PBEsol gives CdZnTe2 in P-4m2 a lowest ω_opt(Γ) (< 0 if imaginary) of 41.05 cm-1, a mean coefficient of linear thermal expansion at T = 300 K of 6.506 ×10⁻⁶ K⁻¹, a thermodynamic Grüneisen parameter γth at 300 K of 0.693, an isobaric heat capacity at 300 K of 97.16 J/(mol K) and a standard entropy at 298.15 K of 177.16 J/(mol K).
r2SCAN, harmonic, at constant volume predicts that LuPdSn in P-62m (element: Sn) has a molar heat capacity at constant volume at 298 K (harmonic, r²SCAN) of 72.9 J/(mol K).
r2SCAN+rVV10, harmonic, at constant volume predicts that AsTe in Fm-3m, no. 225 has a molar heat capacity at constant volume at 298 K (harmonic, r²SCAN) of 49.0 J/(mol K).
r2SCAN, harmonic predicts that K2SrZnBi2 in R-3m (element: Sr) has a ratio of upper to lower edge energy of the lowest-energy phonon gap with the r2SCAN meta-GGA (taken as 1 if gapless) of 1.72, a phonon zero-point energy computed with the r2SCAN functional of 16.2 meV per atom, a DFT (r2SCAN) vibrational entropy at T = 298 K of 304.8 J/(mol K), an average vibrational frequency of Sr (r2SCAN) of 75 cm-1, a mean force constant of Sr (r2SCAN) of 32 N/m and a single-axis r.m.s. atomic displacement √⟨u²⟩ of Sr at T = 0 K (r2SCAN meta-GGA) of 0.0539 Å.